## P6/mmm YCu5(10-10) on Cm B4C(010)
r2SCAN+rVV10 results
shortest nearest-neighbor distance across the interface: 2.01 Å
interfacial dipole energy: -1.61 eV

## YMg₂ (space group Fd3̄m, #227)
r2SCAN meta-GGA results
L*: 75
CIELAB a*: -2
CIELAB b*: -4
chroma C*: 4

## iridium disulfide (space group Pnma, #62), temperature: 600 K
r2SCAN meta-GGA results
median mean free path (MFP) of heat-conducting phonons: 49 nm
κ-weighted median phonon speed: 2.7 km/s
median lifetime of heat-carrying phonons: 17 ps

## LiBa2AlS4 (space group P21/m), (100) surface, 13.7 Å film
vdW-DF3-opt2 results
calculated minimum direct energy gap: 2.008 eV